Simulation summary

rev-vdW-DF2 gives rock salt scandium nitride a unit-cell volume of 90.73 Å³ and a number of formula units Z of 4. r2SCAN meta-GGA predicts that rubidium sulfide (P4$_{2}$/mnm) has a unit-cell volume (6 atoms) of 285.1 Å³. DFT (PBEsol) predicts that PtRuGeSi (P2$_{1}$) has a unit-cell volume of 111.2 Å³ and a number of formula units Z of 2. SCAN+rVV10 gives Hg$_{2}$Cd$_{2}$SSe$_{3}$ (Amm2) a unit-cell volume of 442.9 Å³ and a number of formula units Z of 2.